formula & space group & case & functional & mean long-wavelength refractive index \\
\hline
BeZnTe$_2$ & P$\bar{4}$m2, #115 & ε_[110] = +0.8%, uniaxial & PBEsol & 2.869 \\